Simulation summary

crystal & space group & method & remark & magnetic moment [μB/formula unit] \\
\hline
CsHf6Si10Te2 & P-4m2 & r²SCAN+rVV10 & - & 0.00 \\
F2HNZn2 & Cc & r²SCAN & - & 0.00 \\
ClF3Tc & P21 & r²SCAN+rVV10 & - & 0.00 \\
2H-SSeW & - & r²SCAN+rVV10 & - & 0.00 \\
Na2Cd3Mo3F18 & C2 & r²SCAN+U & the magnetic order is undecided & 0.00 \\
Co3Ru & P63/mmc & GGA-PBEsol & doubtful & 3.27 \\
Bi12O20Sn & I23 & HSE & - & 0.00 \\
CrO32W7Zn16 & C2 & r²SCAN+U & the magnetic order is undecided & 0.63 \\
GaLaLiN4Nb & P31 & r²SCAN & - & 0.00 \\
MnO & P42/mmc & DFT-LDA & not the ground state & 3.38 \\
BFe2O12P3 & P63/m & r²SCAN+U & - & 0.00 \\
alpha-MnSe & Fm-3m & r²SCAN+rVV10 & - & 0.00 \\
AsMnS4 & C2/m & r²SCAN+rVV10 & - & 2.29 \\
Cd2O(SO4) & C2/c & r²SCAN & - & 0.00 \\
Mn2FeGa & Fm-3m & r²SCAN & other calculations of this phase find no net moment & 7.68 \\
V2WCr & Fm-3m & r²SCAN & - & 0.00 \\
CrTiF6 & R-3 & GGA-PBEsol & other calculations of this phase find no net moment & 4.0 \\
chalcopyrite CuInS2 & I-42d & r²SCAN+rVV10 & - & 0.00 \\
GaTa2V3 & P63/mmc & r²SCAN & - & 0.00 \\
GaN3Sr3 & P63/m & r²SCAN & - & 0.00 \\
Mn2Pd3Au2 & C2/m & r²SCAN & - & 0.00 \\
Cl2CuF2Tl2 & Cmce & r²SCAN+rVV10 & - & 0.00 \\
Fe7Si & I4/mmm & HISS & - & 19.10 \\
TiCoGe & P-62m & WC & - & 0.27 \\
Al2FeLaO6 & I-42m & GGA-PBE & not the ground state & 5.0 \\
Sr2TiRuO6 & P4/mmm & GGA-PBEsol & other calculations of this phase find no net moment & 0.51 \\
Hf5Se4 & I4/m & r²SCAN & - & 0.00 \\
Fe3LaO9Sr2 & P-3c1 & r²SCAN+U & - & 0.00 \\
CaO4RbV & P21/m & r²SCAN & - & 0.00 \\
N2W & Fd-3m & r²SCAN & - & 0.00 \\
Nb2CN & R-3m & r²SCAN+rVV10 & - & 0.00 \\
InSc & Cmcm & r²SCAN & - & 0.39 \\